First-principles data

Within r2SCAN, orthorhombic CdLi<sub>2</sub>GeO<sub>4</sub> in Pmn2<sub>1</sub>, No. 31 (300 K) is found to have a lattice thermal conductivity along the a axis within a single 100 nm grain of 6.5 W/m-K, a lattice contribution to the thermal conductivity along b within one grain of size 100 nm of 2.4 W/m-K and a single-grain lattice thermal conductivity κ<sub>l</sub> (c axis, 100 nm grain) of 3.6 W/m-K.
monoclinic Sc<sub>2</sub>Cu<sub>2</sub>Ge<sub>4</sub>O<sub>13</sub> in P2<sub>1</sub>/m, No. 11 (300 K) was studied in r2SCAN, where its lattice thermal conductivity along the a axis within a single 100 nm grain equals 2.1 W/m-K, its lattice contribution to the thermal conductivity along b within one grain of size 100 nm equals 2.2 W/m-K and its single-grain lattice thermal conductivity κ<sub>l</sub> (c axis, 100 nm grain) equals 3.2 W/m-K.
tetragonal MoTiCu<sub>6</sub>Se<sub>8</sub> in P-42m, No. 111 (300 K) was studied in r2SCAN, where its lattice thermal conductivity along the a axis within a single 100 nm grain equals 2.7 W/m-K, its lattice contribution to the thermal conductivity along b within one grain of size 100 nm equals 2.7 W/m-K and its single-grain lattice thermal conductivity κ<sub>l</sub> (c axis, 100 nm grain) equals 2.6 W/m-K.
CuCoV4O12 in P1 (at 300 K) was studied in r2SCAN+U, where its lattice thermal conductivity along the a axis within a single 100 nm grain equals 2.4 W/m-K, its lattice contribution to the thermal conductivity along b within one grain of size 100 nm equals 1.8 W/m-K and its single-grain lattice thermal conductivity κ<sub>l</sub> (c axis, 100 nm grain) equals 1.8 W/m-K.
NaBaZrF7 in Pnma (at 300 K) was studied in r2SCAN, where its lattice thermal conductivity along the a axis within a single 100 nm grain equals 1.1 W/m-K, its lattice contribution to the thermal conductivity along b within one grain of size 100 nm equals 1.6 W/m-K and its single-grain lattice thermal conductivity κ<sub>l</sub> (c axis, 100 nm grain) equals 0.87 W/m-K.
Within r2SCAN+U, orthorhombic V<sub>3</sub>SrO<sub>7</sub> in Pnma, No. 62 (600 K) is found to have a lattice thermal conductivity along the a axis within a single 100 nm grain of 1.0 W/m-K, a lattice contribution to the thermal conductivity along b within one grain of size 100 nm of 2.3 W/m-K and a single-grain lattice thermal conductivity κ<sub>l</sub> (c axis, 100 nm grain) of 1.9 W/m-K.
triclinic SnZnCu<sub>2</sub>Se<sub>3</sub>S in P1, No. 1 (300 K) was studied in r2SCAN, where its lattice thermal conductivity along the a axis within a single 100 nm grain equals 2.5 W/m-K, its lattice contribution to the thermal conductivity along b within one grain of size 100 nm equals 2.6 W/m-K and its single-grain lattice thermal conductivity κ<sub>l</sub> (c axis, 100 nm grain) equals 2.7 W/m-K.
NaMnO2 in Pmmn (at 300 K) was studied in r2SCAN+U, where its lattice thermal conductivity along the a axis within a single 100 nm grain equals 18 W/m-K, its lattice contribution to the thermal conductivity along b within one grain of size 100 nm equals 4.5 W/m-K and its single-grain lattice thermal conductivity κ<sub>l</sub> (c axis, 100 nm grain) equals 3.9 W/m-K.
CsDyMo2O8 in P2/c (at 600 K) was studied in r2SCAN, where its lattice thermal conductivity along the a axis within a single 100 nm grain equals 0.49 W/m-K, its lattice contribution to the thermal conductivity along b within one grain of size 100 nm equals 0.82 W/m-K and its single-grain lattice thermal conductivity κ<sub>l</sub> (c axis, 100 nm grain) equals 1.1 W/m-K.
Within r2SCAN, orthorhombic SnIn<sub>2</sub>TeO<sub>8</sub> in Cmmm, No. 65 (300 K) is found to have a lattice thermal conductivity along the a axis within a single 100 nm grain of 14 W/m-K, a lattice contribution to the thermal conductivity along b within one grain of size 100 nm of 8.0 W/m-K and a single-grain lattice thermal conductivity κ<sub>l</sub> (c axis, 100 nm grain) of 15 W/m-K.
Within r2SCAN+U, Zn3Mn9O16 in P-4m2 (at 300 K) is found to have a lattice thermal conductivity along the a axis within a single 100 nm grain of 10 W/m-K, a lattice contribution to the thermal conductivity along b within one grain of size 100 nm of 10 W/m-K and a single-grain lattice thermal conductivity κ<sub>l</sub> (c axis, 100 nm grain) of 4.6 W/m-K.
tetragonal In<sub>2</sub>FeO<sub>4</sub> in I4<sub>1</sub>/amd, No. 141 (600 K) was studied in r2SCAN+U, where its lattice thermal conductivity along the a axis within a single 100 nm grain equals 3.3 W/m-K, its lattice contribution to the thermal conductivity along b within one grain of size 100 nm equals 3.3 W/m-K and its single-grain lattice thermal conductivity κ<sub>l</sub> (c axis, 100 nm grain) equals 3.2 W/m-K.
Within r2SCAN+rVV10, UP2S6 in P42/m (at T = 300 K) is found to have a lattice thermal conductivity along the a axis within a single 100 nm grain of 1.1 W/m-K, a lattice contribution to the thermal conductivity along b within one grain of size 100 nm of 1.1 W/m-K and a single-grain lattice thermal conductivity κ<sub>l</sub> (c axis, 100 nm grain) of 1.7 W/m-K.
Na2CdTeS in P3m1 (at 300 K) was studied in r2SCAN+rVV10, where its lattice thermal conductivity along the a axis within a single 100 nm grain equals 1.1 W/m-K, its lattice contribution to the thermal conductivity along b within one grain of size 100 nm equals 1.1 W/m-K and its single-grain lattice thermal conductivity κ<sub>l</sub> (c axis, 100 nm grain) equals 0.58 W/m-K.
hexagonal Li<sub>8</sub>SiO<sub>6</sub> in P6<sub>3</sub>cm, No. 185 (600 K) was studied in r2SCAN, where its lattice thermal conductivity along the a axis within a single 100 nm grain equals 4.0 W/m-K, its lattice contribution to the thermal conductivity along b within one grain of size 100 nm equals 4.0 W/m-K and its single-grain lattice thermal conductivity κ<sub>l</sub> (c axis, 100 nm grain) equals 3.5 W/m-K.
CaMn2SnO6 in R3 (at 600 K) was studied in r2SCAN+U, where its lattice thermal conductivity along the a axis within a single 100 nm grain equals 3.1 W/m-K, its lattice contribution to the thermal conductivity along b within one grain of size 100 nm equals 3.1 W/m-K and its single-grain lattice thermal conductivity κ<sub>l</sub> (c axis, 100 nm grain) equals 2.4 W/m-K.